## trigonal Ga2 Mg7 (space group P-31m)
r²SCAN results
absorption cross section per unit volume of a small sphere in water from 400 to 700 nm: 5.0 μm²/μm³
absorption cross section per unit volume of a small sphere in water from 700 to 1350 nm: 1.4 μm²/μm³

## monoclinic Cu3 Pd2 Zn4 (space group C2/m)
r²SCAN results
absorption cross section per unit volume of a small sphere in water from 400 to 700 nm: 30 μm²/μm³
absorption cross section per unit volume of a small sphere in water from 700 to 1350 nm: 2.1 μm²/μm³

## orthorhombic Nb1 Ta1 (space group Cmmm)
r²SCAN results
absorption cross section per unit volume of a small sphere in water from 400 to 700 nm: 16 μm²/μm³
absorption cross section per unit volume of a small sphere in water from 700 to 1350 nm: 4.3 μm²/μm³

## Nb2CAs MAX phase (space group P63/mmc)
r²SCAN results
absorption cross section per unit volume of a small sphere in water from 400 to 700 nm: 14 μm²/μm³
absorption cross section per unit volume of a small sphere in water from 700 to 1350 nm: 4.7 μm²/μm³